hafnium titanate (P-42_1m), +1.6% (001) biaxial strain / MS2 / calculated smallest direct gap: 2.728 eV
Cd4SSe3 (Pm), -1.6% (001) biaxial strain / HSE / calculated smallest direct gap: 1.618 eV / energy relative to the unstrained structure: 3.326 meV per atom / average in-plane stress (tensile positive): -1.183 GPa